Calculated properties

AlGa (P-6m2) by PBEsol (remark: doubtful) → average band velocity magnitude at EF 14.82 10⁵ m/s
Ca2AgIn (P4/mmm) by HSEsol (remark: doubtful) → average band velocity magnitude at EF 6.408 10⁵ m/s
TiRh (No. 123), -3% uniaxial strain along [001] by LDA → average band velocity magnitude at EF 3.474 10⁵ m/s, uniaxial stress (+ tensile, − compressive) -3.596 GPa
CaNi2Al (No. 123) by WC (remark: doubtful) → average band velocity magnitude at EF 3.942 10⁵ m/s
RuPtRhAl (No. 216), on the lattice of RuPtNiAl by r2SCAN → average band velocity magnitude at EF 2.314 10⁵ m/s